film of orthorhombic Pd7Se4(100) on orthorhombic AlGaN2(100) [wurtzite (11-20)] by r2SCAN+rVV10 => closest atomic contact across the interface 2.13 Å
Pm-3m YPt3(110) on I-42d CuPN2(110), fit 2 by r2SCAN+rVV10 => closest atomic contact across the interface 2.04 Å, interfacial dipole shift -0.511 eV
I-42d MgGeP2(001) on I-43m Li3NbO4(100) by r2SCAN+rVV10 => closest atomic contact across the interface 1.73 Å
film of ζ-Fe2N-type W2C(101) on monoclinic Y2SiO5(10-1) by r2SCAN+rVV10 => closest atomic contact across the interface 1.97 Å, interfacial dipole shift 1.61 eV
film of cubic MgAg(110) on tetragonal BaTiO3(110) by r2SCAN+rVV10 => closest atomic contact across the interface 1.96 Å, interfacial dipole shift 0.51 eV
film of monoclinic MoO2(100) on tetragonal CdZnTe2(100) [zincblende (110)] by r2SCAN+rVV10 => closest atomic contact across the interface 2.24 Å, interfacial dipole shift 0.0426 eV
film of tetragonal Ta2Ni(101) on orthorhombic Sb2S3(101) by r2SCAN+rVV10 => closest atomic contact across the interface 2.25 Å, interfacial dipole shift -0.79 eV
film of rhombohedral perovskite LaCuO3(11-20) on rhombohedral LaAlO3(10-14) by r2SCAN+rVV10 => closest atomic contact across the interface 1.89 Å, interfacial dipole shift 0.43 eV